Calculated properties

DFT-r2SCAN predicts that Al₁₂Ru₄Y₃(101̄0) surface [#194] (terminated by a half-occupied layer of Y over 4 Al) has a mean surface energy of 1.63 J/m² and a mean tensile surface stress averaged over directions of 1.8 N/m. r2SCAN+rVV10 predicts that La₂HCl₃ [#12] has an energy above hull of 45 meV/atom, a cohesive energy of 4.54 eV/atom and a density of 4.18 g/cm³. DFT-r2SCAN gives TiIn₂CdO₆ [#146] a field gradient Vzz (Cd) of 9.85 ×10²¹ V/m², a field gradient's asymmetry (Cd) of 0.00, a field gradient Vzz (Ti) of 2.18 ×10²¹ V/m², a field gradient's asymmetry (Ti) of 0.00, a quadrupole coupling size (Ti) of 13.0 MHz and a highest NQR line (Ti) of 2.79 MHz. vdW-DF3-opt2 predicts that full-Heusler TiRu₂Ge has an energy of formation of -0.69 eV per atom. DFT-r2SCAN gives BiAuSr₂O₆ [#12] (remark: doubtful) a mean electron mass of 0.69 electron masses. r2SCAN+rVV10 predicts that C₁₈H₁₅ClO₄ [#4] has a mean electron mass of 14.00 electron masses. r2SCAN+U gives MnIn2F4 [I4/mmm] a mean electron mass of 0.54 electron masses. QSGW with the vertex gives CdHgO₂ [#12] a band gap by QSGW with the vertex of 2.56 eV and a least direct gap by QSGW with the vertex of 2.57 eV. DFT-r2SCAN predicts that NbTaAg₂O₆ [#18] has a quadrupole coupling size (Nb) of 14.4 MHz and a highest NQR line (Nb) of 2.25 MHz. MS0 predicts that Ba₂FrF₅ [#139] (remark: doubtful) has a hole mass (harmonic mean over directions) of 4.045 m_e. r2SCAN+rVV10 predicts that Bi₂Sc₃Se [#12] has an elastic constant (C11) of 124 GPa, an elastic constant (C12) of 37.8 GPa, an elastic constant (C13) of 52.0 GPa, an elastic constant (C22) of 124 GPa, an elastic constant (C23) of 51.4 GPa and an elastic constant (C33) of 113 GPa. DFT-r2SCAN predicts that ZnLiGe [#187] has a net moment of 0.00 μB per atom.